Computed values

Fe$_2$PtPdSi$_2$ (P4mm)
functional: PBEsol+DMFT
electronic specific heat coefficient: 97.38 mJ/(mol K²)

Nb$_2$W$_2$C$_3$ (C2/m)
functional: PBEsol+DMFT
electronic specific heat coefficient: 6.818 mJ/(mol K²)